DFT results

| Compound | Symmetry | Theory | Result |
|---|---|---|---|
| Pd₂CuIn | I4/mmm | r2SCAN+SOC | cell volume 121.7 Å³; number of formula units Z 2 |
| CaZn₂N₂ | P-3m1 | r2SCAN+D3 | cell volume (Z = 1) 60.35 Å³ |
| La₂NiZn₅ | Amm2 | GGA-PBE | cell volume 313.3 Å³; number of formula units Z 2; volume per atom 19.58 Å³ |
| Zn2SSe | P3m1 | PET-OMat-S (machine-learned potential) | cell volume 87.60 Å³; number of atoms in the cell 4; volume per atom 21.90 Å³ |
| K3Sb2I7Br2 | C2 | r²SCAN | cell volume (28 atoms) 1215 Å³ |
| Ca₄Ni₂CuC₅ | C2/m | r²SCAN | cell volume (Z = 2) 379.0 Å³ |
| Ru3SiO8 | Immm | GGA-PBEsol | cell volume (Z = 2) 233.2 Å³ |
| KCuFeCl₅ | C2/c | r2SCAN+U+rVV10 | cell volume 782.4 Å³; number of atoms in the cell 32 |
| HgTl₂ | I4/mmm | r2SCAN+rVV10 | cell volume (Z = 2) 165.4 Å³; volume per atom 27.57 Å³ |
| Nb₈PdSi₂Sb₄ | I-42m | r²SCAN | cell volume 549.9 Å³; number of atoms in the cell 30; volume per atom 18.33 Å³ |
| WZrSe₄ | P-6m2 | PBE+D3(BJ) | cell volume 131.3 Å³; number of atoms in the cell 6 |
| CaAgLaGa | F-43m | GGA-PBEsol | cell volume (16 atoms) 401.4 Å³ |